DFT results

DFT-PBEsol run on Ti2CAs (R-3m, rhombohedral) finished: cell volume V (hexagonal axes, Z = 3) = 157.1 Å³
DFT (LDA) run on Cu3AlGa2S6 (copper aluminum gallium sulfide) (C2/m, monoclinic) finished: cell volume V (24 atoms) = 439.9 Å³
PET-MAD-S 1.6 (machine-learned potential) run on Nb4O5 (niobium oxide) (P42/nmc, tetragonal) finished: cell volume V (Z = 2) = 213.6 Å³
DFT-r2SCAN run on Rh4NiPtAl6 intermetallic (I4/mmm, tetragonal) finished: cell volume V (24 atoms) = 317.0 Å³
SevenNet-0 (machine-learned potential) run on hexagonal InGaO3 (P63/mmc) finished: cell volume V = 119.8 Å³, number of atoms in the cell = 10, volume per atom = 11.98 Å³
DFT-PBEsol run on LiO2 (lithium superoxide) (Pbca, orthorhombic) finished: cell volume V = 225.6 Å³, number of atoms in the cell = 24
DFT-HSE06 run on NbRh (P2/m) finished: cell volume V (6 atoms) = 92.86 Å³, volume per atom = 15.48 Å³
DFT-r2SCAN run on TiTaO4 (titanium tantalum oxide) (P2/c, monoclinic) finished: cell volume V (Z = 2) = 134.1 Å³
DFT-r2SCAN run on Li3PS4 (lithium tetrathiophosphate) (I-42m, tetragonal) finished: cell volume V = 312.8 Å³, number of formula units Z = 2
HSE06+D3(BJ) run on TaMo2S5Se (P3m1, trigonal) finished: cell volume V (9 atoms) = 156.2 Å³, volume per atom = 17.36 Å³
DFT-PBEsol run on TiRuO4 (titanium ruthenium oxide) (Cmmm, orthorhombic) finished: cell volume V = 125.4 Å³, number of atoms in the cell = 12
DFT-r2SCAN run on Sr2GaTe4 (P21/m) finished: cell volume V (14 atoms) = 478.2 Å³
PET-MAD-S 1.6 (machine-learned potential) run on Mg3S2Se (P-6m2, hexagonal) finished: cell volume V (6 atoms) = 113.2 Å³
MACE-MPA-0 (machine-learned potential) run on MgV2O6 (magnesium metavanadate) (C2/m, monoclinic) finished: cell volume V = 256.6 Å³, number of formula units Z = 2
MACE-MPA-0 (machine-learned potential) run on Ni4AgSb (C2/m) finished: cell volume V = 160.9 Å³, number of formula units Z = 2
DFT-r2SCAN run on Mg2HfFe9 (R-3m) finished: cell volume V (hexagonal axes, 36 atoms) = 503.6 Å³
PET-OMAD-S (machine-learned potential) run on In2BP3 (I-4m2, tetragonal) finished: cell volume V = 240.2 Å³, number of atoms in the cell = 12
DFT (LDA) run on PbCd3Te4 (R3m) finished: cell volume V (hexagonal axes) = 863.4 Å³, number of atoms in the cell = 24
PBE0 run on MgTe2O5 (Pbcn) finished: cell volume V = 468.2 Å³, number of formula units Z = 4
DFT-PBEsol run on Pd6ZnSi (palladium zinc silicide) (I4/mmm, tetragonal) finished: cell volume V (16 atoms) = 223.4 Å³
r²SCAN+rVV10 run on BiSnCl5 (bismuth tin chloride) (P-1, triclinic) finished: cell volume V (Z = 2) = 360.9 Å³
DFT-HSE06 run on ordered Ag2CdSi0.5Ge0.5S4 (Pm, monoclinic) finished: cell volume V = 365.8 Å³, number of atoms in the cell = 16, volume per atom = 22.86 Å³
DFT-PBEsol run on La2Zr3Zn2 intermetallic (R3m, rhombohedral) finished: cell volume V (hexagonal axes, 21 atoms) = 496.3 Å³, volume per atom = 23.63 Å³
DFT-r2SCAN run on Ti6RuAs (titanium ruthenium arsenide) (Pm-3, cubic) finished: cell volume V (8 atoms) = 125.9 Å³
DFT (LDA) run on Ga2Sb2Te5 (P-3m1, trigonal) finished: cell volume V = 248.6 Å³, number of formula units Z = 1
r²SCAN+rVV10 run on GeSb2Se4 (R3m) finished: cell volume V (hexagonal axes, Z = 3) = 544.5 Å³
DFT-r2SCAN run on RbLiHgF6 (rubidium lithium mercury fluoride) (P312, trigonal) finished: cell volume V (Z = 1) = 155.4 Å³
r²SCAN+D4 run on HgF (dimercury difluoride) (I4/mmm, tetragonal) finished: cell volume V = 145.3 Å³, number of atoms in the cell = 8
MS-B86bl run on InSnAs (F-43m) finished: cell volume V (12 atoms) = 341.6 Å³
rev-vdW-DF2 run on WSeTe (P-3m1, trigonal) finished: cell volume V (12 atoms) = 275.1 Å³
DFT-PBEsol run on Ti6PdPb intermetallic (Pm-3, cubic) finished: cell volume V = 132.9 Å³, number of atoms in the cell = 8
r²SCAN+rVV10 run on MnFeSe2I (P-1) finished: cell volume V = 2223 Å³, number of formula units Z = 16